First-principles data

LDA predicts that CaSe in P6₃/mmc has a computed E_g of 1.5 eV. Measurements on CaSe (NaCl type, Fm-3m) find a band gap of 3.85 eV (single crystal, 2 K, indirect, X conduction band to Gamma valence band).

HSE06 predicts that elpasolite-type N₂H₈NaInF₆ has a computed E_g of 7.6 eV.

HSE06 gives CdHOBr in P6₃mc (+1.5% equibiaxial strain in (0001)) a computed E_g of 2.9 eV.

r²SCAN+rVV10 predicts that Hf2Sn2PtSe10 in Cm has a computed E_g of 1.0 eV.